Computed values

Q: What does r2SCAN+rVV10 give for NpAuRbTe3 (Cmcm)?
A: The highest spin moment in any atom-centred sphere is 3.37 μ_B.